Within DFT (r2SCAN), trigonal Mg$_5$SrP$_4$ in P-3m1 is found to have a conventional cell volume (Z = 1) of 212.9 Å³.
monoclinic Zn$_7$La$_8$LiC$_8$ in Cm was studied in DFT (r2SCAN), where its conventional cell volume equals 986.9 Å³ and its number of atoms in the cell equals 48.